Calculated properties

WNBr3 in Pmc21; r2SCAN+rVV10; cell volume 582.8 Å³; number of formula units Z 4
In2GaAlS6 in #146; SevenNet-0 (machine-learned potential); cell volume (hexagonal axes) 611.7 Å³; number of atoms in the cell 30